Simulation summary

Y3ZrIr4 (#123)
functional: r²SCAN
cell volume per atom: 19.5 A^3/atom

ErReB4 (#55)
functional: r²SCAN
cell volume per atom: 10.2 A^3/atom